Computed values

DFT (r2SCAN) run on chalcopyrite-type CuPN2 finished: Vzz at the Cu nucleus = 4.73 ×10²¹ V/m², ηQ(Cu) = 0.00, abs(CQ) for Cu = 25.2 MHz, frequency of the uppermost Cu NQR line = 12.6 MHz, Vzz at the P nucleus = -0.87 ×10²¹ V/m², ηQ(P) = 0.00
r²SCAN+rVV10 run on Ba3RhZn [Pmmn, No. 59] finished: Vzz at the Rh nucleus = 4.25 ×10²¹ V/m², ηQ(Rh) = 0.50, Vzz at the Zn nucleus = -5.44 ×10²¹ V/m², ηQ(Zn) = 0.65, abs(CQ) for Zn = 16.1 MHz, frequency of the uppermost Zn NQR line = 4.50 MHz